DFT results

| compound | symmetry | case | method | remark | result |
|---|---|---|---|---|---|
| Cu2HgSiSTe3 | Cm | - | PBEsol+U | doubtful: the gap is so narrow that the bands may be crossed or inverted | calculated minimum direct energy gap 0.271 eV |
| FrCuPuSe3 | Cmcm | - | r2SCAN+rVV10 | - | E_form -1.35 eV atom⁻¹ |
| huntite-type yttrium aluminum borate | - | Si dopant on a B site (Si_B), site 9e at 0.56 0 0.5 | HSE06 | further charges may be stable | (1+/1-) CTL above the VBM 5.34 eV; (1+/1-) CTL below the CBM 2.03 eV |
| La8Bi3AsTe4 | R-3m | - | r2SCAN+rVV10 | - | shear modulus 31.5 GPa; elastic modulus 80.1 GPa; lateral contraction ratio ν 0.27; mass per unit volume 7.05 g/cm^3; modulus of hydrostatic compression 58.3 GPa; elastic anisotropy (universal index) 2.2 |
| P63/mmc RhTe(10-10) on I-42d AgAlTe2(101) | - | - | r2SCAN+rVV10 with HSE06 band edges | this method failed a lab check: a barrier's change between two metals on one substrate | electron Schottky barrier 1.14 eV; hole Schottky barrier 0.823 eV |
| K3PaTi2Te6 | C2/m | - | r2SCAN+rVV10 | - | magnetic moment on the protactinium atom 0.89 Bohr magnetons; magnetic moment on the titanium atom 1.32 Bohr magnetons |
| BN | F-43m | C on B's site next to O on N's site | r²SCAN | - | binding energy Eb for C_B¹⁺ + O_N¹⁺ -> (C_B-O_N)²⁺ (energy released on pairing) -1.52 eV; binding energy Eb for C_B⁰ + O_N¹⁺ -> (C_B-O_N)¹⁺ (energy released on pairing) 1.77 eV; binding energy Eb for C_B¹⁻ + O_N¹⁺ -> (C_B-O_N)⁰ (energy released on pairing) 2.63 eV; binding energy Eb for C_B¹⁻ + O_N⁰ -> (C_B-O_N)¹⁻ (energy released on pairing) 2.51 eV |
| BiSc2RuO8 | Cmmm | - | r²SCAN | - | one-dimensional r.m.s. amplitude of vibration of bismuth atoms at 298 K 0.062 Å; one-dimensional r.m.s. amplitude of vibration of scandium atoms at 298 K 0.069 Å; one-dimensional r.m.s. amplitude of vibration of ruthenium atoms at 298 K 0.053 Å; one-dimensional r.m.s. amplitude of vibration of oxygen atoms at 298 K 0.081 Å |